Calculations on Au2AgZn (P4/mmm) with MS-B86bl yield a density of electronic states g(E) within roughly 0.2 eV on either side of the Fermi level of 0.270 states/eV per atom and an average vF of 11.86 10⁵ m/s.
Calculations on Ca2ScC3 (#71) (at the lattice parameters of Ca2ScO3) with HSE12 yield a density of electronic states g(E) within roughly 0.2 eV on either side of the Fermi level of 0.324 states/eV per atom.